DFT results

Calculations on NiRhP (P-62m) with r2SCAN (remark: metallic, and in good metals electrons carry most of the heat) yield a K/μ of 4.07, a longitudinal sound velocity of 5.80 km/s, a shear wave velocity of 2.49 km/s, an average speed of sound of 2.82 km/s, a Debye characteristic temperature of 368 K and a κ_L,min of 1.2 W/(m·K).

With r2SCAN+rVV10, we obtain for sodium diselenide (P63/mmc) a K_0 of 26 GPa.